| crystal | space group | case | functional | remark | result |
|---|---|---|---|---|---|
| Cr$_2$HfNa$_2$S$_6$ | C2/m | - | r2SCAN meta-GGA | - | 3d orbital population per Cr atom (occupied states) 4.7; VBM-referenced center of mass of the occupied Cr 3d partial DOS -1.94 eV; 5d orbital population per Hf atom (occupied states) 2.6; 3p orbital population per S atom (occupied states) 4.8; VBM-referenced center of mass of the occupied S 3p partial DOS -2.54 eV |
| Ba$_2$BiS$_5$Sn | Cmc2$_1$ | - | r2SCAN+rVV10 | - | mean Bader basin volume V$_{Bader}$ of Ba 26.6 Å3; mean Bader basin volume V$_{Bader}$ of Bi 23.5 Å3; mean Bader basin volume V$_{Bader}$ of Sn 19.8 Å3; mean Bader basin volume V$_{Bader}$ of S 30.4 Å3 |
| Ir7In | Fm-3m | - | DFT (PBEsol) | - | formation energy per atom 0.1 eV per atom |
| Co$_2$Ge$_2$Mg | I4/mmm | (001) slab, spin-unpolarized | r2SCAN meta-GGA | - | electron work function 3.4 eV |
| MgO$_4$Te | P2/c | - | r2SCAN meta-GGA | without LO-TO splitting | highest Γ-point phonon frequency 820 cm^-1 |
| ordered GeTe$_{0.25}$Se$_{0.75}$ | R3m | vacancy on the Ge sublattice (VGe), 9b position, fractional coordinates 0.16, 0.84, 0.33, optimal growth conditions for forming the defect | r2SCAN+rVV10 with HSE06 band edges | Its formation energy is below zero at every Fermi level, so either the crystal takes up this defect in bulk, or a competing phase that would limit it isn't listed | formation energy for E$_F$ in the middle of the band gap -0.53 eV |
| BaOP$_2$Ti$_2$ | P4/mmm | - | r2SCAN meta-GGA | - | distance between the nearest titanium and oxygen atoms 2.00 Å; distance between the nearest titanium and phosphorus atoms 2.61 Å; distance between the nearest barium and phosphorus atoms 3.40 Å |
| amorphous Si85B15 oxide | - | - | r2SCAN+rVV10 | a learned potential made the glass | density 2.126 g/cm^3; Young's modulus 53.600 GPa; average cation coordination number 3.848; average nearest-neighbor bond length 1.591 Å; ΔE$_f$ -2.917 eV per atom |
| BaPb$_3$S$_4$ | Cmmm | - | PET-OMat-S (machine-learned potential) | - | compression modulus 51 GPa |
| AsNiSm | P-6m2 | - | r2SCAN meta-GGA | - | imaginary part of the interband dielectric function at 0.5 eV 23; imaginary part of the interband dielectric function at 0.75 eV 3.5; imaginary part of the interband dielectric function at 1 eV 17; imaginary part of the interband dielectric function at 1.25 eV 20; imaginary part of the interband dielectric function at 1.5 eV 21; imaginary part of the interband dielectric function at 2 eV 10 |
| Zr3Au4Zn2 | C2/m | - | r2SCAN meta-GGA | - | average partial charge on zirconium by Bader partitioning 1.44 e; average partial charge on gold by Bader partitioning -1.12 e; average partial charge on zinc by Bader partitioning 0.08 e |
| ilmenite lithium metaniobate | - | W-on-Nb substitution (WNb) | DD-RSH-CAM | further charges may be stable | ε(+/−) − E$_v$ 5.12 eV; E$_c$ − ε(+/−) 1.72 eV; ε(−/3−) − E$_v$ 5.87 eV; E$_c$ − ε(−/3−) 0.98 eV |
| MnVZr | Imma | - | r2SCAN meta-GGA | - | magnetization M 0.1 μB/atom |
| Ag$_3$In$_2$Sc$_4$ | C2/m | - | r2SCAN meta-GGA | - | Sc-3d N(E$_F$) per eV per Sc atom 0.95; Ag-4d N(E$_F$) per eV per Ag atom 0.052; In-5s N(E$_F$) per eV per In atom 0.015; In-5p N(E$_F$) per eV per In atom 0.26 |
| CePu2I6 | C2/m | - | r2SCAN+rVV10 | - | V/N 40 Å³ per atom |
| AgC$_2$FeO$_6$ | R-3 | - | r2SCAN+U | - | CBM effective mass 10.00 m0 |
| Sb$_2$Sc$_2$YZr | I4mm | (100) slab, 8.3 Å thin film | DFT (PBEsol) | - | density of states N(E) averaged over approximately E$_F$ ± 0.2 eV 1.240 states/eV per atom |
| Zn(dca)2 | Pnma | Zn 2p core-level photoemission, reference: zinc, in space group 194 | r2SCAN meta-GGA | - | VBM-referenced binding energy (BE) 1020.24 eV; chemical shift of the core level -1.56 eV; initial-state contribution to the core-level shift -3.68 eV; screening contribution to the core-level shift 2.12 eV |
| Li4TiO4 | Cmcm | at 300 K | r2SCAN meta-GGA | - | a-axis phonon thermal conductivity κ$_{ph}$ 9.7 W/(m K); κ$_L$,b 8.3 W/(m K); lattice thermal conductivity κ$_l$ in the c direction 12 W/(m K) |
| C15 Co$_2$Ta | - | - | r2SCAN meta-GGA | - | logarithmic volume derivative of the magnetic moment 1.15; K 231 GPa |
| Mo(110) [Im-3m]/LaSn$_3$(110) [Pm-3m] stack | - | - | r2SCAN+rVV10 | - | work of separation per unit area 2.71 J/m^2; shortest distance across the interface 2.70 Å; V$_{CPD}$ 0.304 eV |
| barium zinc oxysulfide | Cmcm | free carriers (electrons) | r2SCAN + SOC | - | 900 K Seebeck coefficient when doped to 1e+18 carriers per cubic centimeter -561 μV/K; 900 K Seebeck coefficient when doped to 1e+19 carriers per cubic centimeter -364 μV/K; 900 K Seebeck coefficient when doped to 1e+20 carriers per cubic centimeter -183 μV/K |
| AgGe2TeSe2 | Cmc21 | - | r2SCAN+rVV10 | - | avg. Im ε$_{inter}$ for λ from 800 to 2500 nm 9.0 |
| GaI$_8$In$_2$Rb | P-3 | - | r2SCAN+rVV10 | - | mean Bader basin volume V$_{Bader}$ of Rb 36.5 Å3; mean Bader basin volume V$_{Bader}$ of In 21.8 Å3; mean Bader basin volume V$_{Bader}$ of Ga 23.7 Å3; mean Bader basin volume V$_{Bader}$ of I 52.7 Å3 |
| Cu$_2$InY$_3$ | P4/mmm | - | r2SCAN meta-GGA | - | Re ε$_r$ at 633 nm wavelength 0.71; absorptive part ε$_2$ of the complex permittivity for 633 nm light 14 |
| O$_8$Te$_2$Tl$_2$U | P-1 | - | r2SCAN meta-GGA | - | elastic constant C$_{44}$ 11.6 GPa; elastic constant C$_{55}$ 19.9 GPa; elastic constant C$_{66}$ 16.6 GPa; elastic constant C$_{14}$ 1.4 GPa; elastic constant C$_{15}$ 5.0 GPa; elastic constant C$_{16}$ 9.9 GPa |
| As$_5$AuLa$_6$ | C2/m | - | r2SCAN+rVV10 | - | modulus of rigidity 35.3 GPa; Young's modulus 90.6 GPa; transverse contraction ratio 0.28; density 6.61 g/cm^3; K 69.5 GPa; universal anisotropy factor A$_U$ 1.2 |
| NaAgPdF6 | P-31c | - | HSE06 hybrid DFT | - | calculated direct band gap 2.24 eV; calculated band-gap energy (incl. SOC) 2.21 eV |
| BaGa2Te2Se2 | Cccm | - | r2SCAN+rVV10 | - | elastic constant C$_{11}$ 73.6 GPa; elastic constant C$_{12}$ 16.7 GPa; elastic constant C$_{13}$ 16.3 GPa; elastic constant C$_{22}$ 47.4 GPa; elastic constant C$_{23}$ 15.3 GPa; elastic constant C$_{33}$ 46.0 GPa |
| FrK(ClO4)2 | R-3m | - | r2SCAN meta-GGA | - | effective mass of electrons in the (001) plane 0.54 m0; electron effective mass along the c axis 0.52 m0 |
| Bi$_2$F$_{11}$Mn | C2/c | - | r2SCAN+U | - | distance between the nearest manganese and fluorine atoms 1.74 Å; distance between the nearest bismuth and fluorine atoms 2.20 Å |
| Ca$_2$CuGa$_3$Zn$_4$ | P-4m2 | - | r2SCAN meta-GGA | - | reflectance at a wavelength of 450 nm 54 %; reflectance at a wavelength of 550 nm 60 %; reflectance at a wavelength of 633 nm 60 %; reflectance at a wavelength of 650 nm 62 % |